Calculated properties

YZnNiGe2 [No. 22] by PET-OMat-S (machine-learned potential) => volume of the unit cell (Z = 4) 342.2 Å³, volume per atom 17.11 Å³
W2RuNi [No. 123] by DFT-LDA => volume of the unit cell (Z = 1) 54.10 Å³
rhodium ditelluride (RhTe2) [No. 12] by vdW-DF-cx => volume of the unit cell (Z = 6) 423.5 Å³
WSSe [No. 187] by PBE+D3(BJ) => volume of the unit cell 111.5 Å³, number of formula units Z 2
CoPt2Ni [No. 65] by EAM (force field) (remark: not the ground state) => volume of the unit cell (8 atoms) 102.0 Å³
rock-salt caesium iodide by PET-MAD-S 1.6 (machine-learned potential) => volume of the unit cell (8 atoms) 469.0 Å³
In3GaP4 [P-4m2] by DFT-LDA => volume of the unit cell (8 atoms) 186.6 Å³
DyMnNi4 [No. 216] by r2SCAN meta-GGA => volume of the unit cell (24 atoms) 324.0 Å³
FeAl2 [No. 70] by r2SCAN meta-GGA => volume of the unit cell (24 atoms) 300.9 Å³
Cs2NaInI6 [No. 225] by r2SCAN+rVV10 => volume of the unit cell 1712 Å³, number of atoms in the cell 40, volume per atom 42.80 Å³
Cd3SSeTe [No. 44] by MACE-MPA-0 (machine-learned potential) => volume of the unit cell 369.7 Å³, number of formula units Z 2, volume per atom 30.81 Å³
Er5OsGe3 [No. 193] by r2SCAN meta-GGA => volume of the unit cell 411.8 Å³, number of atoms in the cell 18
HfZrTiPd4As4 [No. 6] by r2SCAN meta-GGA => volume of the unit cell 194.1 Å³, number of atoms in the cell 11, volume per atom 17.65 Å³
Ti4NbN5 [No. 139] by MACE-MPA-0 (machine-learned potential) => volume of the unit cell 196.9 Å³, number of atoms in the cell 20, volume per atom 9.846 Å³
CsNaMg2As2 [P4mm] by r2SCAN meta-GGA => volume of the unit cell 175.1 Å³, number of atoms in the cell 6, volume per atom 29.19 Å³
Mg2ZnO3 [I4/mmm] by PBEsol0 => volume of the unit cell 110.9 Å³, number of formula units Z 2, volume per atom 9.243 Å³